With DFT (PBEsol), we obtain for Mg2 Ni1 Rh1 [P4/mmm, No. 123] an elastic Debye temperature of 430.2 K.
With PET-OMat-S (machine-learned potential), we obtain for Co1 F6 Mo1 [R-3, No. 148] (remark: not the ground state) a bulk modulus of 26 GPa.
With r2SCAN meta-GGA, we obtain for Cr1 O6 Te1 Zn1 [P-31c, No. 163] a quadrupole coupling size (Cr) of 25.5 MHz, a highest NQR line (Cr) of 12.8 MHz, a field gradient Vzz (Te) of 9.51 ×10²¹ V/m², a field gradient's asymmetry (Te) of 0.23, a field gradient Vzz (O) of -11.2 ×10²¹ V/m² and a field gradient's asymmetry (O) of 0.76.
With r²SCAN with HSE06's shift, we obtain for amorphous Zr89Al11 oxide (remark: a learned potential made the glass) a calculated Tauc gap of 5.14 eV and a refractive index at 633 nm of 2.140.
With r²SCAN+U, we obtain for beta-lithium vanadyl arsenate an electron density of states mass of 3.2 m_e, an effective density of conduction states at 300 K of 1.4e+20 per cm³, a distance to the next conduction band of its spin of 0.06 eV, a hole mass of 14 m_e, a hole density of states mass of 20 m_e and an effective density of valence states at 300 K of 2.2e+21 per cm³.
Calculations on PbCuAsS3 [Pmn21] with revPBE yield a formation energy of -0.3 eV/atom.
With r²SCAN+U, we obtain for Ca3 Mn1 O4 [Cmmm, No. 65] an electron density of states mass of 0.98 m_e, an effective density of conduction states at 300 K of 2.4e+19 per cm³, a distance to the next conduction band of its spin of 0.05 eV, a hole mass of 2.4 m_e, a hole density of states mass of 11 m_e and an effective density of valence states at 300 K of 9.4e+20 per cm³.
Calculations on Cr3 Fe2 Mg1 O8 [R3m, No. 160] with spin-polarised G0W0@HSE06 (with PBEsol+U's spin-orbit coupling added) yield a splitting of the conduction edge between the spins by G0W0 from HSE06 with spin-orbit coupling of 0.00 eV, a band gap by G0W0 from HSE06 with spin-orbit coupling of 2.48 eV and a margin from the conduction edge up to the lowest empty d level by G0W0 from HSE06 with spin-orbit coupling of 0.00 eV.
With DFT (PBEsol), we obtain for Al1 B2 In1 N4 [P3m1, No. 156] an electron effective mass of 0.40 m_e.
Calculations on Ag1 Cu3 Ni4 O12 [Im-3, No. 204] with r²SCAN+U yield a mean Bader basin volume (Ag) of 13.6 Å³, a mean Bader basin volume (Cu) of 8.4 Å³, a mean Bader basin volume (Ni) of 7.2 Å³ and a mean Bader basin volume (O) of 9.8 Å³.
With r2SCAN meta-GGA, we obtain for Al1 Ca1 Ga1 [Pnma, No. 62] an elastic constant (C44) of 49.6 GPa, an elastic constant (C55) of 42.7 GPa and an elastic constant (C66) of 42.6 GPa.
Calculations on Ag1 Cl4 Sc1 [C2/m, No. 12] with r²SCAN+rVV10 yield an energy above hull of 39 meV/atom, a cohesive energy of 3.96 eV/atom and a density of 3.37 g/cm³.
Calculations on Br1 Cs2 I4 Tl3 [C2/m, No. 12] with HSE06 hybrid DFT yield a mean distance from I to its 2 nearest neighbours of 3.484 Å and a mean distance from Br to its 2 nearest neighbours of 3.282 Å.
Calculations on A15 vanadium-gallium with r2SCAN meta-GGA yield a states at the Fermi level of 0.85 per eV per atom.
With r²SCAN+rVV10 with HSE06 band edges, we obtain for a Cr atom occupying an Y lattice site in Au1 S2 Y1 [R-3m, No. 166] an emission width at 300 K (hole capture at charge -1) of 0.40 eV.
Calculations on As1 Sc2 [P-62m, No. 189] with r2SCAN meta-GGA yield a mean field temperature of 273 K, a Curie Weiss temperature of 269 K and a magnon bandwidth of 512 meV.